Computed values

Compound; Space group; Theory; net magnetic moment μ [μ_B/atom]
Sc8Zr28AuC32SCl6; P3m1; r2SCAN; 0.00